{"compound": "CeCu2SiGe", "space_group": "I4mm, tetragonal", "method": "PBE+D3", "total spin moment per formula unit [μB]": 0.29}
{"compound": "IrNi3Cu2", "space_group": "P-3m1", "method": "r2SCAN+rVV10", "remark": "another spin order may be lower", "magnetic moment [μB per formula unit]": 2.99}